Computed values

rhombohedral intermetallic Y4Zn3Al (space group R-3m, no. 166) / r²SCAN+D3(BJ) / conventional cell volume (hexagonal axes, Z = 3): 539.4 Å³
MgZnO2 (space group Fmm2) / MACE-MPA-0 (machine-learned potential) / cell volume: 786.6 Å³ / number of formula units Z: 16 / volume per atom: 12.29 Å³
trigonal Sc2TeSe (space group P3m1, no. 156) / rev-vdW-DF2 / unit cell volume: 295.3 Å³ / number of formula units Z: 3
tetragonal zirconium bromide ZrBr (space group P4/nmm, no. 129) / r²SCAN+rVV10 / conventional cell volume: 96.08 Å³ / number of formula units Z: 2